Simulation summary

Q: What does r2SCAN give for intermetallic MoPt6Zn (No. 123)?
A: The bulk resistivity times mean free path along the axis where the product is largest is 26.1 ×10⁻¹⁶ Ω m².

Task: estimate the r2SCAN result for intermetallic CaLaPt2Ga2 (No. 164).
Answer: bulk resistivity times mean free path along the axis where the product is largest 20.6 ×10⁻¹⁶ Ω m²

Q: What does r2SCAN give for ordered Ba0.5Sr2.5Ga2 (No. 12)?
A: The bulk resistivity times mean free path along the axis where the product is largest is 53.5 ×10⁻¹⁶ Ω m² and the degree of spin polarization of the current is -2 %.

Q: What does r2SCAN give for SrPdAs2 (strontium palladium arsenide) (No. 63)?
A: The bulk resistivity times mean free path along the axis where the product is largest is 49.8 ×10⁻¹⁶ Ω m².

Task: estimate the r2SCAN+U result for BiCr2WO8 (bismuth chromium tungsten oxide) (No. 65).
Answer: bulk resistivity times mean free path along the axis where the product is largest 832 ×10⁻¹⁶ Ω m² and degree of spin polarization of the current 20 %

Task: estimate the r2SCAN result for NpPd2Si2 (neptunium palladium silicide) (No. 139).
Answer: bulk resistivity times mean free path along the axis where the product is largest 16.7 ×10⁻¹⁶ Ω m²

Q: What does r2SCAN give for intermetallic Ti2Pd9Pt (No. 123)?
A: The bulk resistivity times mean free path along the axis where the product is largest is 35.3 ×10⁻¹⁶ Ω m².

Task: estimate the r2SCAN result for Cu2Zn8Al (C2/m).
Answer: bulk resistivity times mean free path along the axis where the product is largest 13.8 ×10⁻¹⁶ Ω m²

Task: estimate the r2SCAN+rVV10 result for La3SnO (lanthanum tin oxide) (No. 12).
Answer: bulk resistivity times mean free path along the axis where the product is largest 31.4 ×10⁻¹⁶ Ω m²

Task: estimate the r2SCAN+rVV10 result for Y5AsSe5 (No. 12).
Answer: bulk resistivity times mean free path along the axis where the product is largest 33.0 ×10⁻¹⁶ Ω m²

Q: What does r2SCAN give for Ti8C2N (No. 12)?
A: The bulk resistivity times mean free path along the axis where the product is largest is 21.6 ×10⁻¹⁶ Ω m².

Task: estimate the r2SCAN result for Sc2MgZr3 (Cmcm).
Answer: bulk resistivity times mean free path along the axis where the product is largest 29.5 ×10⁻¹⁶ Ω m² and degree of spin polarization of the current 18 %

Task: estimate the r2SCAN result for intermetallic Ta5Ru3 (No. 65).
Answer: bulk resistivity times mean free path along the axis where the product is largest 22.7 ×10⁻¹⁶ Ω m²

Q: What does r2SCAN give for intermetallic Ca3AuAl3Sn2 (No. 189)?
A: The bulk resistivity times mean free path along the axis where the product is largest is 51.0 ×10⁻¹⁶ Ω m².

Task: estimate the r2SCAN result for intermetallic Hf4Ir3Cu (No. 139).
Answer: bulk resistivity times mean free path along the axis where the product is largest 16.7 ×10⁻¹⁶ Ω m²

Task: estimate the r2SCAN+U result for KMn8O16 (potassium manganese oxide) (No. 2).
Answer: bulk resistivity times mean free path along the axis where the product is largest 613 ×10⁻¹⁶ Ω m² and degree of spin polarization of the current 100 %

Task: estimate the r2SCAN result for intermetallic Zr2Rh3In (No. 164).
Answer: bulk resistivity times mean free path along the axis where the product is largest 15.4 ×10⁻¹⁶ Ω m²

Q: What does r2SCAN give for Ti6Rh5Ge (Immm)?
A: The bulk resistivity times mean free path along the axis where the product is largest is 23.3 ×10⁻¹⁶ Ω m².

Q: What does r2SCAN+rVV10 give for Y6As3TeSe2 (No. 12)?
A: The bulk resistivity times mean free path along the axis where the product is largest is 26.1 ×10⁻¹⁶ Ω m².

Q: What does r2SCAN give for intermetallic Hf3Ni2Cu (No. 65)?
A: The bulk resistivity times mean free path along the axis where the product is largest is 10.4 ×10⁻¹⁶ Ω m².

Q: What does r2SCAN give for intermetallic Ta4NiIr (No. 97)?
A: The bulk resistivity times mean free path along the axis where the product is largest is 15.0 ×10⁻¹⁶ Ω m².

Q: What does r2SCAN give for ScCrC2 (P63/mmc)?
A: The bulk resistivity times mean free path along the axis where the product is largest is 24.0 ×10⁻¹⁶ Ω m².

Task: estimate the r2SCAN result for Ba2PdPt3Ga4 (P-4m2).
Answer: bulk resistivity times mean free path along the axis where the product is largest 48.3 ×10⁻¹⁶ Ω m²

Task: estimate the r2SCAN result for intermetallic Fe5CoIr6 (No. 12).
Answer: bulk resistivity times mean free path along the axis where the product is largest 13.2 ×10⁻¹⁶ Ω m² and degree of spin polarization of the current -21 %